{"compound": "BaBi2US6", "space_group": "R-3", "method": "r2SCAN+rVV10", "magnitude of the U spin magnetic moment with spin-orbit coupling [μB]": 1.75, "net μ_spin (SOC) [μB per formula unit]": 1.87}
{"compound": "GaAuV", "space_group": "C2/m", "method": "r2SCAN", "magnitude of the V spin magnetic moment with spin-orbit coupling [μB]": 1.79}
{"compound": "Sn4Co", "space_group": "Ccce", "method": "r2SCAN", "magnitude of the Co spin magnetic moment with spin-orbit coupling [μB]": 0.37}
{"compound": "AuPd9Co2", "space_group": "P4/mmm", "method": "r2SCAN", "magnitude of the Co spin magnetic moment with spin-orbit coupling [μB]": 2.33, "net μ_spin (SOC) [μB per formula unit]": 6.91}
{"compound": "BiTiSe2", "space_group": "P2/c", "method": "r2SCAN", "magnitude of the Ti spin magnetic moment with spin-orbit coupling [μB]": 0.00}
{"compound": "Sn2MnRa3O9", "space_group": "P-3m1", "method": "r2SCAN+U", "magnitude of the Mn spin magnetic moment with spin-orbit coupling [μB]": 2.76}
{"compound": "Hg3Ce", "space_group": "P6_3/mmc", "method": "r2SCAN", "magnitude of the Ce spin magnetic moment with spin-orbit coupling [μB]": 1.04}
{"compound": "Fr2NaCmBr6", "space_group": "Fm-3m", "method": "r2SCAN+rVV10", "size of the spin moment μS per curium atom with spin-orbit interaction included [μB]": 6.56, "net μ_spin (SOC) [μB per formula unit]": 6.84}
{"compound": "TaRuAgO6", "space_group": "P312", "method": "r2SCAN", "magnitude of the Ag spin magnetic moment with spin-orbit coupling [μB]": 0.21, "magnitude of the Ru spin magnetic moment with spin-orbit coupling [μB]": 1.30, "net μ_spin (SOC) [μB per formula unit]": 2.00}
{"compound": "Be2NpLiH8", "space_group": "P-3m1", "method": "r2SCAN", "magnitude of the Np spin magnetic moment with spin-orbit coupling [μB]": 3.15, "net μ_spin (SOC) [μB per formula unit]": 3.89}
{"compound": "Ni3Na4Sb2O10", "space_group": "C2/m", "method": "r2SCAN+U", "magnitude of the Ni spin magnetic moment with spin-orbit coupling [μB]": 1.68}
{"compound": "PbEuLi2", "space_group": "Fm-3m", "method": "r2SCAN", "magnitude of the Eu spin magnetic moment with spin-orbit coupling [μB]": 6.89}
{"compound": "PtPd6Ni", "space_group": "P4/mmm", "method": "r2SCAN", "magnitude of the Ni spin magnetic moment with spin-orbit coupling [μB]": 1.14, "magnitude of the Pt spin magnetic moment with spin-orbit coupling [μB]": 0.25, "net μ_spin (SOC) [μB per formula unit]": 3.05}
{"compound": "CrSb3P6O24", "space_group": "R3", "method": "r2SCAN+U", "magnitude of the Cr spin magnetic moment with spin-orbit coupling [μB]": 2.43, "net μ_spin (SOC) [μB per formula unit]": 3.00}
{"compound": "TaGd2NaO6", "space_group": "P2_1/c", "method": "r2SCAN", "magnitude of the Gd spin magnetic moment with spin-orbit coupling [μB]": 6.82}
{"compound": "PuAu2Na2Se4", "space_group": "C2/m", "method": "r2SCAN", "magnitude of the Pu spin magnetic moment with spin-orbit coupling [μB]": 4.37}
{"compound": "TlSr2YCu2O7", "space_group": "P4/mmm", "method": "r2SCAN+U", "magnitude of the Cu spin magnetic moment with spin-orbit coupling [μB]": 0.59}
{"compound": "GdOs2CP", "space_group": "Cmcm", "method": "r2SCAN", "magnitude of the Gd spin magnetic moment with spin-orbit coupling [μB]": 6.93}
{"compound": "PaCdCl6", "space_group": "R-3", "method": "r2SCAN+rVV10", "magnitude of the Pa spin magnetic moment with spin-orbit coupling [μB]": 0.86, "net μ_spin (SOC) [μB per formula unit]": 0.93}
{"compound": "U2Sr2O7", "space_group": "Imma", "method": "r2SCAN+U", "magnitude of the U spin magnetic moment with spin-orbit coupling [μB]": 0.82}
{"compound": "Fe6TaP4", "space_group": "P-6m2", "method": "r2SCAN", "magnitude of the Ta spin magnetic moment with spin-orbit coupling [μB]": 0.21}
{"compound": "Zn2Ir2CoMnTa2", "space_group": "P-4m2", "method": "r2SCAN", "magnitude of the Mn spin magnetic moment with spin-orbit coupling [μB]": 3.52, "magnitude of the Co spin magnetic moment with spin-orbit coupling [μB]": 1.68, "net μ_spin (SOC) [μB per formula unit]": 1.74}
{"compound": "SnMnK2F6", "space_group": "R-3", "method": "r2SCAN+U", "magnitude of the Mn spin magnetic moment with spin-orbit coupling [μB]": 4.25}
{"compound": "Pa2Tl3LiTe6", "space_group": "C2/m", "method": "r2SCAN+rVV10", "magnitude of the Pa spin magnetic moment with spin-orbit coupling [μB]": 0.98}